Computed values

C4H8N2O2Se in P-1 was studied in PET-OMat-S+D3(BJ) (machine-learned potential), where its conventional cell volume equals 330.1 Å³ and its number of atoms in the cell equals 34.

Within r2SCAN-L, WNi3Ga2 in P4/mmm is found to have a conventional cell volume of 74.71 Å³ and a number of atoms in the cell of 6.

Within r2SCAN meta-GGA, PtZnPb in Pnma is found to have a conventional cell volume (Z = 4) of 231.1 Å³.

Within HSE06 hybrid DFT, Ti3NiPd2Ge3 in Amm2 is found to have a conventional cell volume of 266.8 Å³ and a number of formula units Z of 2.

Within r2SCAN meta-GGA, FePt4 in C2/m is found to have a conventional cell volume of 148.0 Å³ and a number of formula units Z of 2.

FeNiPt in Cmcm was studied in DFT (PBEsol), where its conventional cell volume (12 atoms) equals 150.3 Å³.

Within MACE-MPA-0 (machine-learned potential), Pb3HfTi2O9 in P4/mmm is found to have a conventional cell volume of 198.2 Å³ and a number of formula units Z of 1.

Within r2SCAN+U, YScCr2O6 in R3 is found to have a conventional cell volume (hexagonal axes, 30 atoms) of 328.2 Å³ and a volume per atom of 10.94 Å³.

Within HSE06 hybrid DFT, Rb2ZnGeSe4 in P4/nbm is found to have a conventional cell volume of 466.0 Å³, a number of atoms in the cell of 16 and a volume per atom of 29.13 Å³.

ScMgRhAu in F-43m was studied in r2SCAN meta-GGA, where its conventional cell volume equals 271.4 Å³ and its number of atoms in the cell equals 16.

rock salt zinc telluride in Fm-3m was studied in SCAN, where its conventional cell volume equals 183.3 Å³ and its number of atoms in the cell equals 8.

Within r2SCAN+D3(BJ), InB2N3 in R32 is found to have a conventional cell volume (hexagonal axes) of 503.9 Å³ and a number of formula units Z of 6.

TaVCN in P6_3mc was studied in MACE-MPA-0 (machine-learned potential), where its conventional cell volume (8 atoms) equals 80.59 Å³ and its volume per atom equals 10.07 Å³.

Within r2SCAN+rVV10, Cr2SeCl8 in C2/m is found to have a conventional cell volume of 527.8 Å³ and a number of atoms in the cell of 22.

trisodium antimonate (Na3SbO4) in P-43n was studied in MACE-MPA-0 (machine-learned potential), where its conventional cell volume equals 249.6 Å³ and its number of atoms in the cell equals 16.

Mo2SSe2Te in Cm was studied in HSE06+D3, where its conventional cell volume equals 499.8 Å³ and its number of formula units Z equals 4.

Sr4Be3Ge3F2 in R3m was studied in r2SCAN meta-GGA, where its conventional cell volume (hexagonal axes) equals 740.5 Å³, its number of atoms in the cell equals 36 and its volume per atom equals 20.57 Å³.

SnSiTe in P4/nmm was studied in r2SCAN+rVV10, where its conventional cell volume (6 atoms) equals 149.0 Å³ and its volume per atom equals 24.84 Å³.

TlInF3 in I4/mmm was studied in SevenNet-l3i5 (machine-learned potential), where its conventional cell volume equals 390.5 Å³ and its number of atoms in the cell equals 20.

Within r2SCAN+rVV10, Cs3UPu2S6 in C2/m is found to have a conventional cell volume of 724.3 Å³, a number of atoms in the cell of 24 and a volume per atom of 30.18 Å³.

Within DFT (PBEsol), Hf2CAs in P6_3/mmc is found to have a conventional cell volume (Z = 2) of 123.6 Å³ and a volume per atom of 15.45 Å³.

Ta2TeS2 in P2_1/m was studied in r2SCAN meta-GGA, where its conventional cell volume equals 208.1 Å³, its number of atoms in the cell equals 10 and its volume per atom equals 20.81 Å³.

LaLu3N4 in Pm-3m was studied in PET-OMat-S+D3(BJ) (machine-learned potential), where its conventional cell volume (Z = 1) equals 115.9 Å³ and its volume per atom equals 14.48 Å³.

Within r2SCAN meta-GGA, HfZr3C2N2 in Pmmm is found to have a conventional cell volume (8 atoms) of 99.35 Å³.

Within r2SCAN meta-GGA, Co2Ni in I4_1/amd is found to have a conventional cell volume of 255.8 Å³, a number of formula units Z of 8 and a volume per atom of 10.66 Å³.

Na5GdMo4O16 in I4_1/a was studied in r2SCAN meta-GGA, where its conventional cell volume equals 1485 Å³ and its number of formula units Z equals 4.

Within rigid-ion Morse (force field), magnesium metasilicate (MgSiO3) in C2/m is found to have a conventional cell volume (20 atoms) of 189.9 Å³.

Within HSEsol, InSbS4 in P2/m is found to have a conventional cell volume of 141.2 Å³ and a number of formula units Z of 1.

CrMoN2 in P-3m1 was studied in DFT (PBE) (remark: doubtful), where its conventional cell volume (Z = 1) equals 36.48 Å³.

Within r2SCAN+rVV10, NaSnSi3P4 in C2/m is found to have a conventional cell volume (Z = 4) of 799.6 Å³.

Within DFT (PBEsol), PdCuS2 in Pmna is found to have a conventional cell volume of 143.4 Å³ and a number of formula units Z of 2.

MnCoB2 in Pmn2_1 was studied in r2SCAN meta-GGA, where its conventional cell volume equals 64.08 Å³, its number of formula units Z equals 2 and its volume per atom equals 8.010 Å³.